Calculated properties

PbAc₃Ga₅O₁₄ [P321, #150]
functional: r²SCAN
ab-plane hole mass: 3.0 m0
c-axis hole mass mh,c: 10 m0

cementite-type Cr₃C
functional: r²SCAN
rate of change of the top mode's frequency with pressure: 5.3 cm-1/GPa
Grüneisen constant of the highest-frequency vibration: 1.44
smallest Gruneisen parameter of phonon modes at 50 cm-1 and above: 0.06
bulk modulus: 184 GPa

Y2In3Al3 [Pmmm]
functional: r²SCAN
calculated VBM–CBM gap: 0.00 eV

Au₂OsO₆ [P1̄, #2], without spin polarization
functional: r²SCAN
volume: 15.7 Å³ per atom

Ge₂SeTe [R3m, #160], +3% equibiaxial strain in (0001)
functional: PBEsol0
calculated direct band gap: 1.953 eV

AuCu₂GaS₄ [I4̄2m, #121], -2% equibiaxial strain in (001)
functional: r²SCAN
lattice constant a: 5.291 Å
unit-cell edge length c: 10.80 Å
D_calc: 5.735 g cm⁻³
mean nearest-neighbour distance: 2.285 Å
distance from gallium to the closest atom in its first coordination shell: 2.286 Å
distance from Ga to its farthest first-shell neighbor: 2.286 Å

Sr₂InSn₆ [Immm, #71], 119Sn Mössbauer resonance
functional: r²SCAN
average isomer shift relative to CaSnO₃ or SnO₂: 2.34 mm/s

Hf2MnCo5B2 [P4/mbm]
functional: r²SCAN
remark: the magnetic order is undecided
maximum local moment m_max: 3.50 μ_B
saturation magnetization: 0.56 T
magnitude of the spin polarization at the Fermi level: 56 %
magnetic energy difference ΔE = E_other − EFM (lowest-energy other order): 3 meV per magnetic atom